Ni2B on diamond(001) / r2SCAN / interface energy 3.60 J/m2
diamond(100)–LaPd₃ interface / r2SCAN / interface energy 4.15 J/m2
SiGe(100)–NbB₂ interface / r2SCAN / interface energy 1.52 J/m2
ZrOs2 on 4H-SiC(0001) / r2SCAN / interface energy 1.19 J/m2
β-Ga₂O₃(100)–RhPb interface / r2SCAN / interface energy 1.31 J/m2
Pd3P on 4H-SiC(000-1) / r2SCAN / interface energy 1.11 J/m2
NbPd3 on Cd2SeTe(001) / r2SCAN / interface energy 0.59 J/m2
BeTe(001)–Gd₃Si₅ interface / r2SCAN / interface energy -0.555 J/m2
Ga₂AsSb(001)–RuGa interface / r2SCAN / interface energy 0.71 J/m2
6H-SiC(0001)–Sm interface / r2SCAN / interface energy 1.14 J/m2
β-Ga₂O₃(001)–LaSe interface / r2SCAN / interface energy -1.51 J/m2
6H-SiC(0001)–TiSi interface / r2SCAN / interface energy 1.90 J/m2
CdS(10-10)–Rh interface / r2SCAN / interface energy 1.03 J/m2
Ru on Ga2AsP(110) / r2SCAN / interface energy 1.34 J/m2
diamond(110)–HfN interface / r2SCAN / interface energy 4.02 J/m2
6H-SiC(000-1)–Mg interface / r2SCAN / interface energy 1.09 J/m2
InGaP₂(001)–NbZn₃ interface / r2SCAN / interface energy 0.83 J/m2
SiGe(110)–RhGa interface / r2SCAN / interface energy 0.43 J/m2
Si(110)–NiSi interface, with segregated Pt / r2SCAN / interface energy 0.78 J/m2
TaCo2Ga on 6H-SiC(000-1) / r2SCAN / interface energy 2.53 J/m2
ZnTe(001)–ZrSi interface / r2SCAN / interface energy 0.807 J/m2
β-Ga₂O₃(-201)–NbGa₃ interface / r2SCAN / interface energy 1.43 J/m2
GaN(0001)–Rh₂Sb interface / r2SCAN / interface energy 1.75 J/m2
Cd₂SeTe(001)–PdSi interface / r2SCAN / interface energy 0.48 J/m2